{"compound": "Sm₆US₁₂", "space_group": "No. 148", "method": "r2SCAN+rVV10 shifted to the HSE06 gap", "remark": "4f levels left out", "calculated onset energy in excess of the band gap E_g [eV]": 0.35, "energy at which direct absorption first reaches 10 per micrometre [eV]": 2.79, "linear absorption coefficient (direct transitions, 589 nm) [per μm]": 0.60, "ideal solar cell efficiency for a 0.5 μm thick absorber with direct absorption only [%]": 14.9}
{"compound": "K2Ru(OH)6", "space_group": "P-1", "method": "r2SCAN shifted to the HSE06 gap", "calculated onset energy in excess of the band gap E_g [eV]": 0.16, "energy at which direct absorption first reaches 10 per micrometre [eV]": 4.92, "linear absorption coefficient (direct transitions, 589 nm) [per μm]": 0.00, "ideal solar cell efficiency for a 0.5 μm thick absorber with direct absorption only [%]": 8.3}
{"compound": "Sr₃PbSe₄", "space_group": "No. 47", "method": "r2SCAN+rVV10 shifted to the HSE06 gap", "calculated onset energy in excess of the band gap E_g [eV]": 0.12, "energy at which direct absorption first reaches 10 per micrometre [eV]": 2.67, "linear absorption coefficient (direct transitions, 589 nm) [per μm]": 0.00, "ideal solar cell efficiency for a 0.5 μm thick absorber with direct absorption only [%]": 9.7}
{"compound": "PdTcI₆", "space_group": "No. 12", "method": "r2SCAN+rVV10 shifted to the HSE06 gap", "calculated onset energy in excess of the band gap E_g [eV]": 0.20, "energy at which direct absorption first reaches 10 per micrometre [eV]": 1.46, "linear absorption coefficient (direct transitions, 589 nm) [per μm]": 29, "ideal solar cell efficiency for a 0.5 μm thick absorber with direct absorption only [%]": 26.2}
{"compound": "Ba3TeS2", "space_group": "Immm", "method": "r2SCAN+rVV10 shifted to the HSE06 gap", "calculated onset energy in excess of the band gap E_g [eV]": 0.24, "energy at which direct absorption first reaches 10 per micrometre [eV]": 3.16, "linear absorption coefficient (direct transitions, 589 nm) [per μm]": 0.00, "ideal solar cell efficiency for a 0.5 μm thick absorber with direct absorption only [%]": 7.4}
{"compound": "Eu3V2O8", "space_group": "C2", "method": "r2SCAN shifted to the HSE06 gap", "calculated onset energy in excess of the band gap E_g [eV]": 0.01, "energy at which direct absorption first reaches 10 per micrometre [eV]": 1.46, "linear absorption coefficient (direct transitions, 589 nm) [per μm]": 55, "ideal solar cell efficiency for a 0.5 μm thick absorber with direct absorption only [%]": 29.4}
{"compound": "SrCuAs", "space_group": "I41md", "method": "r2SCAN shifted to the HSE06 gap", "calculated onset energy in excess of the band gap E_g [eV]": 0.28, "energy at which direct absorption first reaches 10 per micrometre [eV]": 1.92, "linear absorption coefficient (direct transitions, 589 nm) [per μm]": 20, "ideal solar cell efficiency for a 0.5 μm thick absorber with direct absorption only [%]": 15.0}
{"compound": "Ba₂ZrW₂N₆", "space_group": "No. 166", "method": "r2SCAN shifted to the HSE06 gap", "calculated onset energy in excess of the band gap E_g [eV]": 0.74, "energy at which direct absorption first reaches 10 per micrometre [eV]": 3.29, "linear absorption coefficient (direct transitions, 589 nm) [per μm]": 0.00, "ideal solar cell efficiency for a 0.5 μm thick absorber with direct absorption only [%]": 9.4}
{"compound": "FrIn₅S₈", "space_group": "No. 12", "method": "r2SCAN shifted to the HSE06 gap", "calculated onset energy in excess of the band gap E_g [eV]": 0.35, "energy at which direct absorption first reaches 10 per micrometre [eV]": 2.90, "linear absorption coefficient (direct transitions, 589 nm) [per μm]": 0.00, "ideal solar cell efficiency for a 0.5 μm thick absorber with direct absorption only [%]": 9.7}
{"compound": "NaLiTeS₃", "space_group": "No. 11", "method": "r2SCAN shifted to the HSE06 gap", "calculated onset energy in excess of the band gap E_g [eV]": 0.38, "energy at which direct absorption first reaches 10 per micrometre [eV]": 2.36, "linear absorption coefficient (direct transitions, 589 nm) [per μm]": 2.9, "ideal solar cell efficiency for a 0.5 μm thick absorber with direct absorption only [%]": 19.2}
{"compound": "MgScInTe₃", "space_group": "No. 63", "method": "r2SCAN+rVV10 shifted to the HSE06 gap", "calculated onset energy in excess of the band gap E_g [eV]": 0.57, "energy at which direct absorption first reaches 10 per micrometre [eV]": 2.23, "linear absorption coefficient (direct transitions, 589 nm) [per μm]": 3.2, "ideal solar cell efficiency for a 0.5 μm thick absorber with direct absorption only [%]": 17.1}
{"compound": "In3IBr2", "space_group": "I4/mmm", "method": "r2SCAN+rVV10 shifted to the HSE06 gap", "calculated onset energy in excess of the band gap E_g [eV]": 0.14, "energy at which direct absorption first reaches 10 per micrometre [eV]": 2.51, "linear absorption coefficient (direct transitions, 589 nm) [per μm]": 3.7, "ideal solar cell efficiency for a 0.5 μm thick absorber with direct absorption only [%]": 26.9}
{"compound": "Rb₂OsCl₆", "space_group": "No. 139", "method": "r2SCAN+rVV10 shifted to the HSE06 gap", "calculated onset energy in excess of the band gap E_g [eV]": 1.29, "energy at which direct absorption first reaches 10 per micrometre [eV]": 2.85, "linear absorption coefficient (direct transitions, 589 nm) [per μm]": 0.35, "ideal solar cell efficiency for a 0.5 μm thick absorber with direct absorption only [%]": 4.9}
{"compound": "LiCr₂VO₆", "space_group": "No. 146", "method": "r2SCAN+U shifted to the HSE06 gap", "calculated onset energy in excess of the band gap E_g [eV]": 0.06, "energy at which direct absorption first reaches 10 per micrometre [eV]": 2.68, "linear absorption coefficient (direct transitions, 589 nm) [per μm]": 0.00, "ideal solar cell efficiency for a 0.5 μm thick absorber with direct absorption only [%]": 10.9}
{"compound": "Bi2Te3", "space_group": "Fmm2", "method": "r2SCAN shifted to the HSE06 gap with spin–orbit coupling", "calculated onset energy in excess of the band gap E_g [eV]": 0.02, "energy at which direct absorption first reaches 10 per micrometre [eV]": 1.01, "linear absorption coefficient (direct transitions, 589 nm) [per μm]": 76, "ideal solar cell efficiency for a 0.5 μm thick absorber with direct absorption only [%]": 3.5}
{"compound": "Sr₂Cu₂TeSeF₂", "space_group": "No. 99", "method": "r2SCAN shifted to the HSE06 gap", "calculated onset energy in excess of the band gap E_g [eV]": 0.09, "energy at which direct absorption first reaches 10 per micrometre [eV]": 3.52, "linear absorption coefficient (direct transitions, 589 nm) [per μm]": 0.00, "ideal solar cell efficiency for a 0.5 μm thick absorber with direct absorption only [%]": 13.8}